Calculated properties

CaCo4Ga8 [I4/mmm, no. 139]; r²SCAN; atomic volume 14.3 Å3/atom
Mg4P6Sb12S [I-43m]; r²SCAN; atomic volume 32.5 Å3/atom